* Fe3Co3NiPd2 [P31m]: PET-OMat-S (machine-learned potential) volume of the unit cell (9 atoms) 110.3 Å³
* ScCrF5 [C2/m]: r2SCAN+U+rVV10 unit cell volume (14 atoms) 207.9 Å³, volume per atom 14.85 Å³
* zirconium titanate (ZrTiO4) [P-4m2, no. 115]: DFT (PBEsol) unit cell volume (6 atoms) 62.14 Å³
* CoCl2 [P-3m1]: optB88-vdW unit cell volume 61.16 Å³, number of atoms in the cell 3, volume per atom 20.39 Å³